Simulation summary

- Ag1 F2 (Cmce): DFT (r2SCAN) Pugh's ratio B/G 2.66, longitudinal elastic wave velocity (v_l) 3.72 km s⁻¹, shear wave velocity 1.86 km s⁻¹, average speed of sound 2.09 km s⁻¹, Θ_D 259 K, κ_min 0.72 W/mK
- C4H10Bi (P21/c): r2SCAN+rVV10 Pugh's ratio B/G 1.63, longitudinal elastic wave velocity (v_l) 2.44 km s⁻¹, shear wave velocity 1.42 km s⁻¹, average speed of sound 1.57 km s⁻¹, Θ_D 221 K, κ_min 0.65 W/mK
- Ir4 Mo1 Rh1 (Cmmm): DFT (r2SCAN) (remark: metallic, and in good metals electrons carry most of the heat) Pugh's ratio B/G 1.66, longitudinal elastic wave velocity (v_l) 5.78 km s⁻¹, shear wave velocity 3.34 km s⁻¹, average speed of sound 3.71 km s⁻¹, Θ_D 455 K, κ_min 1.2 W/mK
- C₆H₉GdO₉ (P2₁): r2SCAN+rVV10 Pugh's ratio B/G 1.58, longitudinal elastic wave velocity (v_l) 4.08 km s⁻¹, shear wave velocity 2.39 km s⁻¹, average speed of sound 2.65 km s⁻¹, Θ_D 374 K, κ_min 1.1 W/mK
- Ni1 O4 V1 (C2/m): r2SCAN+U Pugh's ratio B/G 2.34, longitudinal elastic wave velocity (v_l) 6.88 km s⁻¹, shear wave velocity 3.59 km s⁻¹, average speed of sound 4.02 km s⁻¹, Θ_D 536 K, κ_min 1.6 W/mK
- Cr1 Ir1 O6 Y1 (P3̄1c): r2SCAN+U Pugh's ratio B/G 2.44, longitudinal elastic wave velocity (v_l) 6.17 km s⁻¹, shear wave velocity 3.18 km s⁻¹, average speed of sound 3.56 km s⁻¹, Θ_D 462 K, κ_min 1.3 W/mK
- Cs2 F6 Nb1 (P3̄m1): DFT (r2SCAN) Pugh's ratio B/G 2.17, longitudinal elastic wave velocity (v_l) 3.04 km s⁻¹, shear wave velocity 1.62 km s⁻¹, average speed of sound 1.81 km s⁻¹, Θ_D 201 K, κ_min 0.49 W/mK
- Ca1 Ge2 Pd1 (Immm): DFT (r2SCAN) (remark: metallic, and in good metals electrons carry most of the heat) Pugh's ratio B/G 2.39, longitudinal elastic wave velocity (v_l) 4.68 km s⁻¹, shear wave velocity 2.43 km s⁻¹, average speed of sound 2.72 km s⁻¹, Θ_D 299 K, κ_min 0.73 W/mK